DFT results

crystal	space group	functional	remark	result
intermetallic NbW	Fd-3m	r2SCAN	-	PDOS(E<sub>F</sub>) of niobium 4d orbitals per eV per atom of Nb 0.66; PDOS(E<sub>F</sub>) of tungsten 5d orbitals per eV per atom of W 0.42
Mg11PtW12O48	C2	G0W0 with spin-orbit coupling	-	computed VBM–CBM gap 2.01 eV
NdPrO<sub>2</sub>Cl<sub>2</sub>	P4mm	r2SCAN	4f levels left out	formation energy relative to the convex hull 1 meV atom⁻¹; crystallographic density D<sub>x</sub> 5.69 g/cm^3
Y<sub>2</sub>AuSi (yttrium gold silicide)	P2<sub>1</sub>/m	r2SCAN	-	electric field gradient V<sub>zz</sub> at Si -0.87 ×10²¹ V/m²; Si-site field-gradient asymmetry parameter 0.65